DFT results

[r2SCAN+rVV10] Ir(SO4)2 (C2/m): magnetic moment = 0.00 μB per atom
[r2SCAN+rVV10] Ag2GaAlS4 (I-4, no. 82): magnetic moment = 0.00 μB per atom
[r2SCAN] Ti2Zn3Si (P6_3/mmc, no. 194): magnetic moment = 0.00 μB per atom
[r2SCAN+U] FeScTaO5 (Pbca, no. 61): magnetic moment = 0.00 μB per atom
[r2SCAN+D3(BJ)] Zr3VS8 (R-3m), sheet, 1 layer: magnetic moment = 0.08 μB per atom
[HSE06] Li3TaO4 (P2/c, no. 13): magnetic moment = 0.00 μB per atom
[r2SCAN+rVV10] CsNa4Cu3Cl12 (Im-3, no. 204): magnetic moment = 0.03 μB per atom
[r2SCAN] wurtz-stannite Cu2FeSiS4: magnetic moment = 0.00 μB per atom
[r2SCAN] KNa4Pd3F12 (Im-3): magnetic moment = 0.05 μB per atom
[r2SCAN+U+rVV10] CsMnFeCl6 (P312, no. 149): magnetic moment = 0.00 μB per atom
[r2SCAN] Mn5Pd6Sn (P2/m, no. 10): magnetic moment = 0.00 μB per atom
[r2SCAN+rVV10] Ca(PF6)2 (P-4m2, no. 115): magnetic moment = 0.00 μB per atom